LaPd5 on GaN(000-1) | r²SCAN with HSE06 band edges (remark: this method failed its lab check) | n-type SBH 2.01 eV | p-type SBH 1.14 eV
Ho2Cu(SO4)2(TeO3)2 (space group P-1, No. 2) | r²SCAN+U | EFG tensor eigenvalue V_zz for Cu -18.6 ×10²¹ V/m² | asymmetry parameter η of the Cu EFG tensor 0.44 | Cu quadrupolar coupling magnitude 98.8 MHz | highest ν_NQR(Cu) 51.0 MHz | EFG tensor eigenvalue V_zz for Te -49.5 ×10²¹ V/m² | asymmetry parameter η of the Te EFG tensor 0.19
BaSrRu2O6 (space group P6_3/mmc, No. 194), under 2 GPa | r2SCAN | lattice parameter along the a axis 5.648 Å | c lattice constant 9.346 Å | density ρ 6.728 g/cm^3 | avg. NN distance r_NN 2.147 Å | minimum first-shell coordination distance d_min of O 1.969 Å | first-shell O bond distance (max.) 1.992 Å
NbIrCo (space group P6_3/mmc, No. 194) | r2SCAN | lattice parameter along the a axis 4.233 Å | c lattice constant 5.348 Å | density ρ 13.77 g/cm^3 | avg. NN distance r_NN 2.521 Å | minimum atomic pair distance r_min 2.444 Å
Ba4MnTaO8 (space group Cmmm, No. 65) | r²SCAN+U shifted to the HSE06 gap | zero-frequency electronic refractive index 2.02 | high-frequency relative permittivity 4.09 | refractive index at a wavelength of 589 nm 2.08 | static electronic birefringence 0.070 | 589 nm birefringence 0.071 | Abbe no. 23
Co3RhTe8 (space group C2/m) | r²SCAN+rVV10 | Fermi-level density of states 0.44 per eV per atom
AgNb2F12 (space group P-1, No. 2) | r²SCAN+rVV10 | elastic constant C44 11.6 GPa | elastic constant C55 17.1 GPa | elastic constant C66 5.0 GPa | elastic constant C14 -2.6 GPa | elastic constant C15 -3.3 GPa | elastic constant C16 0.6 GPa
ScPS4 (space group P-1) | r²SCAN+rVV10 | average self-force constant of Sc 131 N/m | average self-force constant of P 379 N/m | average self-force constant of S 159 N/m
tetragonal La2Pd2O5(100) with a rhombohedral MgAl2Se4(0001) overlayer | r²SCAN+rVV10 | ideal work of separation (W_sep) 0.33 J/m^2 | smallest cross-interface atomic separation 3.00 Å | potential step due to the interface dipole -0.02 eV
Na6Mg3Si4Se12 (space group P2) | r²SCAN+rVV10 | volume 23.1 Å^3/atom
Ca4Rh7Sn6 (space group Im-3m) | r2SCAN | elastic constant C11 162 GPa | elastic constant C12 70.7 GPa | elastic constant C44 59.9 GPa
C4H4CaO6 (space group C2/c, No. 15), point defect V_C, at (0.17, 0.19, 0.78), Wyckoff 8f | HSE06 | (0/+2) thermodynamic transition level above the valence band edge 1.43 eV | (0/+2) thermodynamic transition level below the conduction band edge 4.88 eV
Pd9AuSn2 (space group P4/mmm) | r2SCAN | σ_abs/V for a small spherical nanoparticle in water at λ = 400–700 nm 17 μm²/μm³ | σ_abs/V for a small spherical nanoparticle in water at λ = 700–1350 nm 4.2 μm²/μm³
Sc2O2Se (space group P6_3/mmc, No. 194) | r2SCAN | formation energy from the elements -3.23 eV atom⁻¹
K2UI2Cl4 (space group C2/m, No. 12) | r²SCAN+U | potassium 3p occupation number per atom 6.0 | centre of gravity of the occupied K 3p states with respect to the top of the valence band -12.99 eV | uranium 6d occupation number per atom 2.3 | uranium 5f occupation number per atom 2.8 | centre of gravity of the occupied U 5f states with respect to the top of the valence band -0.93 eV | iodine 5p occupation number per atom 5.4
L10 MnPt(110) with a cubic NiMnSb(111) overlayer | r²SCAN+rVV10 | ideal work of separation (W_sep) 3.21 J/m^2 | smallest cross-interface atomic separation 2.44 Å | work function difference (NiMnSb minus MnPt) -0.56 eV